According to r2SCAN meta-GGA, NiPtGa [C2/m] has an energy above hull of 11 meV/atom, a cohesive energy of 4.88 eV/atom, a states at Fermi level of 0.39 per eV per atom, an unenhanced Sommerfeld coefficient of 2.79 mJ/(mol K²), a density of 13.51 g/cm³ and a formation energy with spin-orbit coupling of -0.469 eV/atom. At the r2SCAN meta-GGA level, CaNi₃AlB [P6/mmm] shows an energy above hull of 0.0 meV/atom, a cohesive energy of 4.81 eV/atom, a states at Fermi level of 0.41 per eV per atom, an unenhanced Sommerfeld coefficient of 5.88 mJ/(mol K²) and a density of 5.43 g/cm³. At the r2SCAN meta-GGA level, Sc₆C₃S₂ [C2/m] shows an energy above hull of 0.0 meV/atom, a cohesive energy of 6.11 eV/atom, a states at Fermi level of 0.31 per eV per atom, an unenhanced Sommerfeld coefficient of 8.0 mJ/(mol K²) and a density of 3.43 g/cm³. At the r2SCAN meta-GGA level, Sc₂RhGe₂ [C2/m] shows an energy above hull of 24 meV/atom, a cohesive energy of 5.22 eV/atom, a states at Fermi level of 0.41 per eV per atom, an unenhanced Sommerfeld coefficient of 4.90 mJ/(mol K²) and a density of 6.27 g/cm³. According to r2SCAN meta-GGA, LaMg₄Zn [P6̄2m] has an energy above hull of 2 meV/atom, a cohesive energy of 2.22 eV/atom, a states at Fermi level of 0.38 per eV per atom, an unenhanced Sommerfeld coefficient of 5.40 mJ/(mol K²) and a density of 3.49 g/cm³. According to r2SCAN meta-GGA, LaIr₆Ge₃Si [P6̄m2] has an energy above hull of 0.0 meV/atom, a cohesive energy of 6.39 eV/atom, a states at Fermi level of 0.33 per eV per atom, an unenhanced Sommerfeld coefficient of 8.6 mJ/(mol K²), a density of 14.78 g/cm³ and a formation energy with spin-orbit coupling of -0.640 eV/atom. At the r2SCAN meta-GGA level, Mg₅Ga₃ [I4/mcm] shows an energy above hull of 29 meV/atom, a cohesive energy of 2.26 eV/atom, a states at Fermi level of 0.33 per eV per atom, an unenhanced Sommerfeld coefficient of 6.24 mJ/(mol K²) and a density of 3.42 g/cm³. According to r2SCAN+rVV10, Y₄PtTe₂Se [P2/m] has an energy above hull of 27 meV/atom, a cohesive energy of 5.55 eV/atom, a states at Fermi level of 0.50 per eV per atom, an unenhanced Sommerfeld coefficient of 9.52 mJ/(mol K²), a density of 6.83 g/cm³ and a formation energy with spin-orbit coupling of -1.641 eV/atom.